DFT results

ordered Sr1.5Ca0.5N2H in P1 by PBEsol -> unit cell volume (10 atoms) 166.3 Å³
Na3InP2 in Ibam by WC -> unit-cell volume (Z = 4) 590.3 Å³, volume per atom 24.60 Å³
Al5As2PSe3 in Pmm2 by r²SCAN -> volume of the conventional unit cell (Z = 1) 259.5 Å³
KNaTiF6 in P312 by r²SCAN -> unit cell volume (Z = 1) 147.5 Å³
NaCsGeF6 in F-43m by PET-MAD-S 1.6 (machine-learned potential) -> unit-cell volume (Z = 4) 610.1 Å³, volume per atom 16.95 Å³
TiIrZn in P-3m1 by r²SCAN -> unit cell volume (6 atoms) 85.74 Å³
InGaAl2NP3 in Cm by PBEsol -> cell volume 611.8 Å³, number of atoms in the cell 32
CaCuAl in P-62m by PET-OMat-S (machine-learned potential) -> cell volume V (9 atoms) 180.4 Å³